SrCu6Si4 in P-6m2 | r²SCAN | hull distance: 129 meV atom⁻¹ | energy of cohesion: 4.11 eV per atom | N(E_F): 0.32 per eV per atom | bare Sommerfeld coefficient: 8.2 mJ/(mol K²) | calculated density: 6.12 g/cc
Sn2PdCa in No. 63 | PBEsol+DMFT | Sommerfeld constant: 2.856 mJ/(mol K²)
Zn2Pt2NiCoTi2 in No. 115 | r²SCAN | hull distance: 0.0 meV atom⁻¹ | energy of cohesion: 4.77 eV per atom | N(E_F): 0.49 per eV per atom | bare Sommerfeld coefficient: 9.28 mJ/(mol K²) | calculated density: 11.11 g/cc | ΔH_f (incl. SOC): -0.633 eV per atom
Ga3NbTi4 in No. 140 | PBEsol+DMFT | Sommerfeld constant: 35.928 mJ/(mol K²)
RuCoCu2Al5 in Imm2, (010) surface, 12.3 Å film | PBEsol+DMFT | Sommerfeld constant: 15.318 mJ/(mol K²)
InKTe2 in No. 140 | r2SCAN+rVV10, harmonic, at constant volume | lattice specific heat at 298 K in the harmonic approximation (r2SCAN): 97.6 J/(mol K)
MoNbSSe3 in No. 156 | PBEsol+DMFT | Sommerfeld constant: 7.962 mJ/(mol K²)
IrHf6N4 in No. 63 | r²SCAN | hull distance: 33 meV atom⁻¹ | energy of cohesion: 7.47 eV per atom | N(E_F): 0.33 per eV per atom | bare Sommerfeld coefficient: 8.6 mJ/(mol K²) | calculated density: 14.47 g/cc | ΔH_f (incl. SOC): -1.608 eV per atom
Co2RbSe3 in No. 63 | r²SCAN | hull distance: 32 meV atom⁻¹ | energy of cohesion: 3.56 eV per atom | N(E_F): 0.18 per eV per atom | bare Sommerfeld coefficient: 2.58 mJ/(mol K²) | calculated density: 4.66 g/cc
Bi4Cd2YbSr in No. 107 | r2SCAN+rVV10 | hull distance: 5 meV atom⁻¹ | energy of cohesion: 2.67 eV per atom | N(E_F): 0.32 per eV per atom | bare Sommerfeld coefficient: 6.00 mJ/(mol K²) | calculated density: 9.35 g/cc | ΔH_f (incl. SOC): -0.523 eV per atom
In2CdS4 in No. 227 | r²SCAN | constant-volume heat capacity at 50 K: 49.0 J/(mol K) | constant-volume heat capacity at 100 K: 100.8 J/(mol K) | constant-volume heat capacity at 200 K: 147.0 J/(mol K) | constant-volume heat capacity at 298 K: 161.0 J/(mol K) | constant-volume heat capacity at 600 K: 170.8 J/(mol K) | constant-volume heat capacity at 1000 K: 173.6 J/(mol K) [experiment: heat capacity = 166.8 J/(mol K) (300 K)]
Zr2NaF8 in No. 12 | r²SCAN | hull distance: 48 meV atom⁻¹ | energy of cohesion: 5.52 eV per atom | N(E_F): 0.29 per eV per atom | bare Sommerfeld coefficient: 7.6 mJ/(mol K²) | calculated density: 4.55 g/cc
ordered InAs0.875P0.125 in No. 216 | r2SCAN+rVV10 | vibrational entropy at 50 K: 12.0 J/(mol K) | vibrational entropy at 100 K: 29.6 J/(mol K) | vibrational entropy at 200 K: 56.8 J/(mol K) | vibrational entropy at 298 K: 75.2 J/(mol K) | vibrational entropy at 600 K: 109.0 J/(mol K) | vibrational entropy at 1000 K: 134.2 J/(mol K)
Ni7Mg3B2 in No. 166 | r²SCAN | hull distance: 0.0 meV atom⁻¹ | energy of cohesion: 4.47 eV per atom | N(E_F): 0.44 per eV per atom | bare Sommerfeld coefficient: 12.5 mJ/(mol K²) | calculated density: 6.02 g/cc
GaSc2Si in No. 38 | r²SCAN | hull distance: 0.0 meV atom⁻¹ | energy of cohesion: 4.68 eV per atom | N(E_F): 0.61 per eV per atom | bare Sommerfeld coefficient: 5.76 mJ/(mol K²) | calculated density: 4.10 g/cc
Ga4Pt3IrSr2 in No. 115 | r²SCAN | hull distance: 0.0 meV atom⁻¹ | energy of cohesion: 4.79 eV per atom | N(E_F): 0.37 per eV per atom | bare Sommerfeld coefficient: 8.6 mJ/(mol K²) | calculated density: 10.52 g/cc | ΔH_f (incl. SOC): -0.860 eV per atom